Crystal & Space group & Method & Phonon-limited electron mean free path at 300 K [nm] & Intrinsic (phonon-limited) resistivity ρ at 300 K [micro-ohm cm] \\
\hline
Al$_{4}$Fe$_{5}$ & No. 139 & phonons alone in PBEsol, with the spins held in order, at 300 K & 7.0 & 24.13 \\